TiRhAs [Pnma]
functional: r²SCAN
mean vibrational wavenumber of the Ti sublattice: 205 cm-1
mean vibrational wavenumber of the Rh sublattice: 160 cm-1
mean vibrational wavenumber of the As sublattice: 209 cm-1

Na₄ScPu₃Se₈ [R-3m]
functional: r2SCAN+rVV10
theoretical electronic band gap E_g with SOC included: 0.63 eV

C13H18N2O3Sn [P-1]
functional: r2SCAN + SOC
valence-band spin splitting Δ_v: 0.00 meV
k-linear spin-splitting coefficient of the valence band: 0.00 eV Å
conduction-electron spin splitting: 0.00 meV
CB spin-splitting coefficient α: 0.00 eV Å

ScAu₈Zn₂ [C2/m]
functional: r²SCAN
ρλ along the worst axis: 22.0 ×10⁻¹⁶ Ω m²

CoPt₂Ni₄ [R3m], (11-20) surface, film 5.2 angstroms in thickness
functional: r²SCAN
E_vac − E_F: 4.7 eV

La2MgPdO6 [P21/c], at 600 K
functional: r²SCAN
percentage ratio of third-order to harmonic forces under classical thermal sampling: 21
four-phonon percentage of the total scattering rate of heat-carrying phonons: 11
coherence contribution to lattice thermal conductivity in percent: 22

Mg₅Sn₂ [Ibam]
functional: r²SCAN
occupation n_5s per Sn atom: 1.8
normalized first moment of the occupied Sn 5s projected density of states about E_F: -8.00 eV
occupation n_5p per Sn atom: 4.3
normalized first moment of the occupied Sn 5p projected density of states about E_F: -3.06 eV

LaYInGa [F-43m]
functional: r²SCAN
closest La–In contact distance: 3.27 angstrom
closest Y–Ga contact distance: 3.27 angstrom
closest Y–In contact distance: 3.27 angstrom

Hf14Ru20Ga11 [I4/m], dilute Cu solute
functional: r²SCAN
solution energy of Cu: 1.03 eV
ΔH_sol(Cu) at saturation: 1.03 eV
Cu solute misfit volume ΔV: -3.1 Å^3
ΔH_sol(saturation) − ΔH_sol(elemental reference): 0.00 eV

Mg3ZnO4 [Pmm2], -1.5% biaxial strain in the (001) plane
functional: GGA-PBEsol
lowest optical phonon frequency at Γ (imaginary shown as negative): 81.97 cm-1
isotropic average of the lattice thermal conductivity tensor at room temperature: 28.77 W/m-K
Tr(κ_L)/3 at room temperature with zero isotopic mass variance: 29.80 W/m-K

Sc₂SiTe [I4₁/amd]
functional: r²SCAN
B_0: 71 GPa

CaZnZr₂N₄ [Cmcm]
functional: r2SCAN shifted to the HSE06 gap
refractive index for 589 nm light polarised parallel to the a-axis: 3.32
refractive index n along [010] at λ = 589 nm: 3.26
refractive index along the c axis at 589 nm: 2.89